| crystal | symmetry | theory | result |
|---|---|---|---|
| copper tin telluride Cu3SnTe4 | I-42m, #121 | DFT (LDA) | conventional cell volume (16 atoms) 426.0 Å³ |
| orthorhombic SrCuO2 | - | PET-OMat-S (machine-learned potential) | conventional cell volume (Z = 4) 235.6 Å³ |
| BaCuTeF | P4/nmm | BLYP | conventional cell volume (Z = 2) 200.6 Å³ |
| FeCu5Au6 intermetallic | Immm, #71 | DFT (r2SCAN) | conventional cell volume 351.6 Å³; number of formula units Z 2; volume per atom 14.65 Å³ |
| Ba4Ti3SiO12 | R-3m, #166 | DFT (r2SCAN) | conventional cell volume (hexagonal axes, Z = 3) 786.0 Å³; volume per atom 13.10 Å³ |
| calcium aluminum silicide CaAl2Si2 | P-3m1, #164 | DFT (PBEsol) | conventional cell volume (Z = 1) 103.2 Å³ |
| Heusler Cu2MnSn | - | DFT (r2SCAN) | conventional cell volume 238.4 Å³; number of formula units Z 4; volume per atom 14.90 Å³ |
| Ti3Fe2Ga intermetallic | P4/mmm, #123 | vdW-DF-cx | conventional cell volume (Z = 1) 80.48 Å³; volume per atom 13.41 Å³ |